Simulation summary

1. monoclinic ThHfO₄ in P2/c: r2SCAN+rVV10 net moment 0.00 μB/formula unit
2. delta-TiH2 in Fm-3m: AM05 net moment 0.00 μB/formula unit
3. CrMn4Rh10Ga5 in R-3m: r²SCAN net moment 0.00 μB/formula unit
4. ZnBeO2 in Pmc21: r²SCAN net moment 0.00 μB/formula unit
5. CsMnFeCl6 in P-31m: r²SCAN (remark: doubtful: the run may have ended in a false, metastable or unconverged electronic or spin state; another spin order may be lower) net moment 9.17 μB/formula unit
6. tetragonal ThOs₄B₄ in P4₂/n: r²SCAN net moment 0.00 μB/formula unit
7. cubic manganese gallium nitride in Pm-3m: GGA-PBE net moment 2.93 μB/formula unit
8. monoclinic HfV₃O₉ in P2₁/c: r2SCAN+U (remark: the magnetic order is undecided) net moment 1.00 μB/formula unit